Q: What does DFT (r2SCAN) give for intermetallic PdCd (#187)?
A: The unit cell volume (Z = 1) is 34.75 Å³.

Task: estimate the DFT (r2SCAN) result for Al (#139).
Answer: unit-cell volume 31.91 Å³ and number of atoms in the cell 2

Task: estimate the SCAN result for HgZnSSe (#186).
Answer: volume of the conventional unit cell 192.5 Å³, number of formula units Z 2 and volume per atom 24.06 Å³

Q: What does r2SCAN+rVV10 give for Cs₂Li₂P₂Se₆ (#12)?
A: The conventional cell volume is 712.8 Å³ and the number of formula units Z is 2.

Task: estimate the r2SCAN+rVV10 result for Fe₂SnSe₅ (iron tin selenide) (#14).
Answer: unit-cell volume (32 atoms) 612.8 Å³ and volume per atom 19.15 Å³

Task: estimate the PET-OMat-S (machine-learned potential) result for Ga₄AlP₅ (gallium aluminum phosphide) (#44).
Answer: unit cell volume (20 atoms) 417.4 Å³ and volume per atom 20.87 Å³

Task: estimate the DFT-PBEsol result for NaLiSc₂Te₄ (sodium lithium scandium telluride) (#123).
Answer: unit cell volume 203.8 Å³ and number of formula units Z 1

Q: What does DFT-PBE give for Ta₄B₃C₂ (#63)?
A: The unit cell volume is 381.6 Å³, the number of formula units Z is 4 and the volume per atom is 10.60 Å³.

Q: What does GFN1-xTB (tight binding) give for Al₄AsP₃ (#221)?
A: The unit cell volume is 135.6 Å³, the number of formula units Z is 1 and the volume per atom is 16.95 Å³.

Task: estimate the r2SCAN+rVV10 result for KLiMgAs₂ (potassium lithium magnesium arsenide) (#119).
Answer: conventional cell volume (10 atoms) 221.0 Å³ and volume per atom 22.10 Å³

Task: estimate the DFT (r2SCAN) result for intermetallic La₈CoIr₂ (#12).
Answer: volume of the conventional unit cell 721.8 Å³ and number of atoms in the cell 22

Q: What does DFT (r2SCAN) give for CaAsP (C2)?
A: The volume of the unit cell (Z = 4) is 274.8 Å³.

Q: What does DFT (r2SCAN) give for intermetallic HfPt₉Sn₂ (#123)?
A: The conventional cell volume is 194.9 Å³ and the number of atoms in the cell is 12.

Task: estimate the DFT (r2SCAN) result for intermetallic MgAg₄Bi (#216).
Answer: unit cell volume (24 atoms) 490.6 Å³

Q: What does MACE-MPA-0 (machine-learned potential) give for BaMgLa₂O₅ (barium magnesium lanthanum oxide) (#71)?
A: The volume of the unit cell is 285.0 Å³ and the number of atoms in the cell is 18.

Task: estimate the DFT-PBEsol result for K₃NaZn₂Se₄ (potassium sodium zinc selenide) (#8).
Answer: volume of the unit cell 549.6 Å³, number of atoms in the cell 20 and volume per atom 27.48 Å³

Task: estimate the DFT (r2SCAN) result for brannerite-type ThTi₂O₆.
Answer: cell volume V (18 atoms) 232.0 Å³

Task: estimate the DFT (r2SCAN) result for intermetallic Mn₂Pd₄GaSn (#166).
Answer: volume of the conventional unit cell (hexagonal axes) 371.8 Å³, number of atoms in the cell 24 and volume per atom 15.49 Å³

Q: What does MACE-MPA-0 (machine-learned potential) give for LiAgO₂ (lithium silver oxide) (#53)?
A: The unit cell volume (Z = 2) is 98.28 Å³.

Task: estimate the HSEsol result for Mg₂₇Cd₈SiTe₃₆ (#115).
Answer: volume of the unit cell (Z = 1) 2398 Å³

Q: What does r2SCAN+rVV10 give for S (#152)?
A: The unit cell volume is 73.95 Å³ and the number of atoms in the cell is 3.

Q: What does DFT (r2SCAN) give for AlRh₃Te₆ (aluminum rhodium telluride) (#148)?
A: The unit cell volume (hexagonal axes) is 703.2 Å³ and the number of atoms in the cell is 30.

Task: estimate the rev-vdW-DF2 result for TeBr₄ (#141).
Answer: unit cell volume (Z = 16) 2708 Å³

Q: What does DFT (r2SCAN) give for Ti3N (R-3c)?
A: The unit cell volume (hexagonal axes) is 330.3 Å³ and the number of formula units Z is 6.

Q: What does DFT (r2SCAN) give for Mo₉NiSi₆ (molybdenum nickel silicide) (#121)?
A: The unit cell volume is 445.8 Å³ and the number of atoms in the cell is 32.

Task: estimate the DFT-PBEsol result for BiBa₂NbO₆ (bismuth barium niobium oxide) (#123).
Answer: unit cell volume 155.7 Å³, number of atoms in the cell 10 and volume per atom 15.57 Å³

Q: What does DFT-PBEsol give for ZnSiAs₂ (#160)?
A: The unit-cell volume (hexagonal axes, Z = 3) is 258.8 Å³.

Task: estimate the hybrid DFT (HSE06) result for cubic CsYbCl₃.
Answer: volume of the conventional unit cell 165.7 Å³ and number of atoms in the cell 5

Q: What does HISS give for Al₃InO₄ (aluminum indium oxide) (#38)?
A: The cell volume V (16 atoms) is 220.6 Å³.

Task: estimate the DFT-PBEsol result for Na₂ZnSn₂S₆ (sodium zinc tin sulfide) (#43).
Answer: volume of the unit cell (88 atoms) 2207 Å³

Q: What does PBE0 give for Mg₂SiO₄ (#36)?
A: The cell volume is 242.0 Å³ and the number of atoms in the cell is 28.

Task: estimate the DFT-PBEsol result for intermetallic Sc₃Ir₄Al (#123).
Answer: unit cell volume 123.7 Å³ and number of atoms in the cell 8